DFT results

PET-MAD-S 1.6 (machine-learned potential) run on CaAuGa in C2/m (remark: without LO-TO splitting) finished: highest optical phonon frequency at Γ = 211 cm-1
r²SCAN+rVV10 run on Ta2NiS6 in C2/m, no. 12 finished: E_exfol = 21.5 meV/Å², E_exf per atom = 69 meV atom⁻¹, monolayer density of states at the Fermi level = 0.14 per eV per atom, monolayer band overlap = 0.22 eV, Φ_monolayer = 5.74 eV
r2SCAN meta-GGA run on beta-RbNdMo2O8 finished: electron band mass = 3.10 m_e
r²SCAN+rVV10 run on GeSbP in Pm, no. 6, for T = 300 K finished: median phonon group velocity (heat-carrying modes, κ_max direction) = 1.8 km s⁻¹, τ_median of heat carriers along the axis of largest κ = 48 ps
MACE-MPA-0 (machine-learned potential) run on TiBi2Sb in Cmc2_1, no. 36 finished: cell volume per atom = 25 Å³/atom
HSE06 + SOC run on AgSc(SeO4)2 in C2/m, holes (remark: The holes are so heavy that they may hop rather than move in bands, which the calculation assumes) finished: Seebeck coefficient α for a doping density of 1e+18/cm³ at 300 K = 726 uV/K, Seebeck coefficient α for a doping density of 1e+19/cm³ at 300 K = 528 uV/K, Seebeck coefficient α for a doping density of 1e+20/cm³ at 300 K = 332 uV/K, Seebeck coefficient α for a doping density of 1e+21/cm³ at 300 K = 146 uV/K
HISS run on TlCrOsO6 in P312, no. 149, (11-20) slab, 10.2 Å thick film (remark: doubtful: it includes the strain energy of another functional's geometry) finished: surface formation energy = -0.2 J/m2
r2SCAN meta-GGA run on Ba2CuSi2O7 in C2/c finished: absolute value of eQV_zz/h at the copper nucleus = 94.8 MHz, highest zero-field quadrupole resonance frequency of the Cu nuclei = 47.7 MHz, EFG Vzz (Si) = 3.55 ×10²¹ V/m², ηQ(Si) = 0.48
r²SCAN+rVV10 run on rock-salt BaSe in Fm-3m, at 600 K finished: median mean free path of heat carriers = 18 nm, median group velocity of heat-carrying phonons = 1.8 km s⁻¹, median lifetime of heat-carrying phonons = 8.9 ps
HSE06 + SOC run on alpha'-Sr2SiO4 in Pnma, no. 62, conduction electrons finished: peak relaxation-time-normalized power factor at 600 K = 7.5 ×10¹⁰ W/(m K² s), peak relaxation-time-normalized power factor at 900 K = 14 ×10¹⁰ W/(m K² s)
BEEF-vdW run on WMoS4 in P-6m2, no. 187, under uniaxial strain of -3% in the [11-20] direction, other dimensions fixed finished: min. optical phonon freq. at Γ (imag. as negative) = 14.99 cm-1
r²SCAN+rVV10 run on cubic ScSe (100) grown on tetragonal Na2HgO2 (001) (remark: this method failed a lab check: work of separation) finished: work of separation = 0.68 J/m2
vdW-DF run on Ca2MnS3 in C2/m, no. 12, under 6 GPa pressure finished: net magnetic moment μ = 0.0 μB/atom
GGA-PBEsol run on RuSb in Pnma, no. 62 finished: B0 = 165 GPa
PET-OMat-S (machine-learned potential) run on Mn3Fe3PtCo in P4mm, no. 99 finished: B0 = 98 GPa
r2SCAN meta-GGA run on V4WCr3 in Pmmm finished: unscreened intraband plasma energy = 5.68 eV, smallest principal value of unscreened ħω_p = 4.80 eV, first (lowest) plasmon energy = 10.79 eV, opaque-surface solar absorptance α_sol = 39 %, fraction of daylight transmitted by a 10-nm-thick film = 15 %, bandwidth of hyperbolic dispersion = 0.00 eV
r²SCAN+rVV10 shifted to the HSE06 gap run on C4H12Cl2FeO4 in P21/c finished: RI at 589 nm (vibration direction 55° from a) = 1.55, RI at 589 nm (26° from the c axis) = 1.57, refractive index at 589 nm for light polarized along b = 1.62
r²SCAN+rVV10 run on C18H14ClF3O2 in P21 finished: minimum C–H interatomic distance = 1.08 Å, minimum C–O interatomic distance = 1.19 Å, minimum C–F interatomic distance = 1.34 Å, C–C nearest-neighbor distance = 1.38 Å, minimum C–Cl interatomic distance = 1.73 Å
r2SCAN meta-GGA run on Sc3Ir2Zn in Cmmm, no. 65 finished: real relative permittivity (n² − k²) at 633 nm = -3.6, imaginary dielectric function ε2(633 nm) = 17
r²SCAN+rVV10 and r²SCAN run on BaAg2SnSe3S in P1 finished: wavenumber ν̃ of the most intense IR line = 229 cm-1, intensity of the strongest IR band = 298 km/mol, sum of infrared (IR) band intensities = 1336 km/mol, maximum polar LO phonon wavenumber = 352 cm-1
r2SCAN meta-GGA run on YPt2Ge in Cmcm, no. 63 finished: EFG Vzz (Y) = -3.65 ×10²¹ V/m², ηQ(Y) = 0.82, EFG Vzz (Ge) = 3.62 ×10²¹ V/m², ηQ(Ge) = 0.50, absolute value of eQV_zz/h at the germanium nucleus = 17.1 MHz, highest zero-field quadrupole resonance frequency of the Ge nuclei = 2.80 MHz
r2SCAN meta-GGA run on Ba3MgSi2O8 in P-3, no. 147, for T = 300 K finished: lattice thermal conductivity = 1.0 W m⁻¹ K⁻¹, isotopically pure lattice thermal conductivity = 1.0 W m⁻¹ K⁻¹, lattice thermal conductivity including grain-boundary scattering (100 nm grains) = 1.0 W m⁻¹ K⁻¹, phononic thermal diffusivity = 0.47 mm²/s, constant-volume volumetric heat capacity ρc_v = 2.18 MJ/(m³ K)
r2SCAN meta-GGA run on HfTiNi8 in P4/m, no. 83 finished: ρ = 9.802 g cm⁻³, avg. NN distance rNN = 2.452 Å, lattice parameter a = 5.717 Å, c = 3.607 Å, mean bond length at the Ti site for 12-fold coordination = 2.545 Å, mean bond length at the Hf site for 12-fold coordination = 2.610 Å
r2SCAN meta-GGA run on Fe5Ni3 in R3m, no. 160, Mo substituting for Fe (site 2 of 5), 20% Mo-doped finished: DOS near EF (about ±0.4 eV) = 0.911 states/eV per atom, spin polarization ratio near the Fermi energy = -51.07 %, net spin magnetization integrated over the cell = 13.15 μB, highest spin moment of any atom = 2.986 μB